DFT results

Crystal  Space group  Method  Result
CuAgAsP3  P21/c  r2SCAN+rVV10  unit-cell volume 427.7 Å³; number of formula units Z 4
ZrW  P321  r²SCAN  volume of the conventional unit cell (Z = 33) 1295 Å³
AlB2-type CaSi2  P6/mmm  r²SCAN  volume of the conventional unit cell (Z = 1) 61.05 Å³
La4Ag2InGa  R-3m  PET-OMat-S (machine-learned potential)  unit-cell volume (hexagonal axes) 689.2 Å³; number of atoms in the cell 24
KW2O6  P4/mmm  r²SCAN  conventional cell volume (9 atoms) 115.0 Å³
Ti3Ga2N2  P-3m1  r²SCAN  cell volume V (Z = 1) 89.74 Å³; volume per atom 12.82 Å³
Cs2AgGaF6  Fm-3m  r2SCAN+rVV10  unit cell volume (40 atoms) 664.4 Å³; volume per atom 16.61 Å³
GeSi3O8  C2/m  SevenNet-l3i5+D3(BJ) (machine-learned potential)  volume of the conventional unit cell 198.1 Å³; number of formula units Z 2
Cs2CuCl4  Pnma  RPBE  cell volume V 1119 Å³; number of atoms in the cell 28
PbFCl-type BaClF  -  vdW-DF3-opt2  unit cell volume (6 atoms) 137.2 Å³
GaAlB2Sb4  Amm2  SevenNet-l3i5 (machine-learned potential)  volume of the unit cell (16 atoms) 380.0 Å³; volume per atom 23.75 Å³
RaCrS2  P4/nmm  GGA-PBEsol  unit cell volume (Z = 2) 192.3 Å³
AlNbO4  P-4m2  r²SCAN  unit cell volume 58.99 Å³; number of formula units Z 1; volume per atom 9.832 Å³
ZnBeSi2N4  Pc  r²SCAN  unit-cell volume 298.2 Å³; number of atoms in the cell 32
LaAsS  P4mm  r2SCAN+rVV10  unit cell volume (12 atoms) 286.1 Å³; volume per atom 23.84 Å³
cubic Na2S  -  GGA-PBE  unit cell volume (Z = 4) 283.5 Å³